Q: What does PBEsol, harmonic give for TlScSe2 in #166 (element: Tl)?
A: The lowest zone-centre optic phonon wavenumber calculated with PBEsol (negative when imaginary) is 49 cm^-1, the highest zone-centre vibrational frequency in PBEsol neglecting LO–TO splitting is 264 cm^-1, the PBEsol frequency of the softest cell-doubling mode (negative values denote imaginary modes) is 33 cm^-1, the most negative imaginary-mode wavenumber calculated with the PBEsol functional (0 if none) is 0 cm^-1, the PBEsol highest phonon frequency ω_max is 285 cm^-1 and the average phonon frequency (PBEsol) is 121 cm^-1.

Q: What does PBEsol, harmonic give for In2Bi in #166?
A: The lowest zone-centre optic phonon wavenumber calculated with PBEsol (negative when imaginary) is 19 cm^-1, the highest zone-centre vibrational frequency in PBEsol neglecting LO–TO splitting is 136 cm^-1, the PBEsol frequency of the softest cell-doubling mode (negative values denote imaginary modes) is -7 cm^-1, the most negative imaginary-mode wavenumber calculated with the PBEsol functional (0 if none) is -7 cm^-1 and the PBEsol highest phonon frequency ω_max is 140 cm^-1.

Q: What does PBEsol, harmonic give for ThIr2Zn2 in #139 (element: Zn)?
A: The lowest zone-centre optic phonon wavenumber calculated with PBEsol (negative when imaginary) is 64 cm^-1, the highest zone-centre vibrational frequency in PBEsol neglecting LO–TO splitting is 196 cm^-1, the PBEsol frequency of the softest cell-doubling mode (negative values denote imaginary modes) is -29 cm^-1, the most negative imaginary-mode wavenumber calculated with the PBEsol functional (0 if none) is -29 cm^-1 and the PBEsol highest phonon frequency ω_max is 215 cm^-1.

Task: estimate the PBEsol, harmonic result for NaBaSb in #189.
Answer: lowest zone-centre optic phonon wavenumber calculated with PBEsol (negative when imaginary) 66 cm^-1, highest zone-centre vibrational frequency in PBEsol neglecting LO–TO splitting 177 cm^-1, PBEsol frequency of the softest cell-doubling mode (negative values denote imaginary modes) 35 cm^-1, most negative imaginary-mode wavenumber calculated with the PBEsol functional (0 if none) 0 cm^-1, PBEsol highest phonon frequency ω_max 180 cm^-1 and average phonon frequency (PBEsol) 101 cm^-1